DFT results

formula & space group & system & theory & remark & result \\
\hline
Mg3NiO4 & I4/mmm & - & r2SCAN+U & - & compression modulus 175 GPa \\
Zr6NbRh5 & C2/m & Mn substituting for Zr (next to 2 Nb and 6 Rh), 1 in 12 & optB88-vdW & - & density of states within about 0.4 eV of the Fermi energy 0.781 states/eV per atom; spin polarization P close to the Fermi level 3.03 %; total spin magnetic moment of the cell 4.091 μ_B; maximum local spin moment 3.555 μ_B \\
Cs3Tm11Te18 & C2/m & - & HSE06 hybrid DFT & 4f levels left out & calculated energy gap 1.5 eV \\
Ag2AlBS4 & I-4 & - & r2SCAN meta-GGA & - & D_calc 4.25 g/cm³; energy relative to competing phases 28 meV atom⁻¹; atomisation energy per atom 4.03 eV atom⁻¹ \\